Compound	Method	Remark	Allen-Feldman thermal conductivity at 300 K [W/mK]	Thermal diffusivity (300 K) [mm²/s]
amorphous Si71P15Mg14 oxide	r²SCAN+rVV10	a learned potential made the glass; this method failed its lab check; its conductivities tend to be low	0.910	0.501